[DFT (r2SCAN)] Zr6MnAg (I4/mmm): energy of formation = 0.04 eV per atom
[r2SCAN with HSE06's shift] amorphous 76SiO2·24CaO (remark: a learned potential made the glass): calculated Tauc gap = 6.747 eV, refractive index at 633 nm = 1.552
[HSE06+D3] Cd4P2I3 (Pbca): calculated least direct gap = 2.48 eV
[r2SCAN+rVV10] CuBrCl (Cm): nearest neighbours (Cu–Cl) = 2.28 Å, nearest neighbours (Cu–Br) = 2.41 Å
[r2SCAN+D3] Heusler AlVMn2: energy of formation = -0.36 eV per atom
[DFT (r2SCAN)] NbSb3(PO4)6 (R3): mean Bader basin volume (Nb) = 9.0 Å³, mean Bader basin volume (Sb) = 11.0 Å³, mean Bader basin volume (P) = 2.8 Å³, mean Bader basin volume (O) = 16.2 Å³
[DFT (r2SCAN)] CsYSe2O6 (Pa-3): mean longitudinal polar phonon = 46 meV
[r2SCAN with HSE06 band edges] MgGeN2 (Cm), Al at the Ge position (AlGe), site at 0.75 0 0.27, multiplicity 2, Wyckoff letter a (remark: further charges may be stable): transition level above valence band (0/-1) = 0.61 eV, transition level below conduction band (0/-1) = 2.15 eV
[DFT (r2SCAN)] Pt3CdO6 (Cmmm): electrons per atom (filled shells, Cd 4d) = 9.9, band centre from the valence band top (filled shells, Cd 4d) = -7.90 eV, electrons per atom (filled shells, Pt 5d) = 7.9, band centre from the valence band top (filled shells, Pt 5d) = -4.08 eV, electrons per atom (filled shells, O 2p) = 4.9, band centre from the valence band top (filled shells, O 2p) = -5.30 eV
[DFT (r2SCAN)] Ga4Ce3Cl (I4/mcm): net moment = 0.39 μB per atom
[r2SCAN with HSE06 band edges] BaSr2MgSi2O8 (P-3m1), Al on Si's site, in the growth that favours it most: formation energy with Fermi level at valence band top (charge +2) = 1.69 eV, formation energy with Fermi level at valence band top (charge +1) = 1.66 eV, formation energy with Fermi level at valence band top (charge 0) = 1.74 eV, formation energy with Fermi level at valence band top (charge -1) = 2.91 eV
[DFT (r2SCAN)] AuCu6Ni (P4/mmm): field gradient Vzz (Ni) = -0.66 ×10²¹ V/m², field gradient's asymmetry (Ni) = 0.00, quadrupole coupling size (Ni) = 2.58 MHz, highest NQR line (Ni) = 1.29 MHz
[PBEsol+D3(BJ)] CH4N2Se (P4/nmm): mean electron mass = 0.78 electron masses
[r2SCAN with HSE06 band edges] PtSnSe (Pca21), P on Se's site, in the growth that favours it most: formation energy with Fermi level at valence band top (charge 0) = 1.19 eV, formation energy with Fermi level at valence band top (charge -1) = 1.20 eV
[r2SCAN+rVV10] NaEu(C2O4)(SO3)·3H2O (P-1), (110) surface, ending in O (out of OH2) over H, OS, O, 2 H (out of OH2) and H: outer atoms move out from slab middle (O) = 0.23 Å
[r2SCAN+rVV10] VCaCsS4 (P2_1/m): energy above hull = 0.0 meV/atom, cohesive energy = 4.46 eV/atom, density = 3.04 g/cm³
[r2SCAN with HSE06 band edges] orthorhombic TiY2O5, Ti interstitial (Ti_i) (remark: further charges may be stable): transition level above valence band (+1/0) = 4.78 eV, transition level below conduction band (+1/0) = 0.41 eV
[DFT (r2SCAN)] Sn2Sr3Ba (Pmc2_1): elastic constant (C11) = 49.6 GPa, elastic constant (C12) = 21.5 GPa, elastic constant (C13) = 16.2 GPa, elastic constant (C22) = 48.3 GPa, elastic constant (C23) = 15.6 GPa, elastic constant (C33) = 37.2 GPa
[OFR2] Ga2Cu2ZrHf (P-6m2), periodic 2/2 multilayer: energy of formation = -0.44 eV per atom
[DFT (r2SCAN)] TiGeO4 (I-4m2), +1.2% (001) biaxial strain (remark: doubtful): mean electron mass = 1.11 electron masses
[r2SCAN with spin–orbit coupling] Ba3AlS4Br (Pnma): valence spin splitting = 0.00 meV, valence spin splitting coefficient α = 0.00 eV Å, conduction spin splitting = 0.00 meV, conduction spin splitting coefficient α = 0.00 eV Å
[DFT (r2SCAN)] BeBa2O3 (Cmce): calculated least direct gap = 3.38 eV
[PBEsol+SOC] HoAu2 (I4/mmm), (001) surface, 9.0 Å film: work function = 4.67 eV
[hybrid DFT (HSE06)] In2Al2NP3 (P3m1): volume = 20.4 Å³ per atom